Simulation summary

crystal & symmetry & theory & orbital-resolved DOS at E$_F$ for La 5d (eV⁻¹ per La atom) & orbital-resolved DOS at E$_F$ for La 4f (eV⁻¹ per La atom) & orbital-resolved DOS at E$_F$ for Y 4d (eV⁻¹ per Y atom) & orbital-resolved DOS at E$_F$ for S 3p (eV⁻¹ per S atom) \\
\hline
LaY2S3 & P-3m1 & r2SCAN & 0.81 & 0.23 & 0.70 & 0.070 \\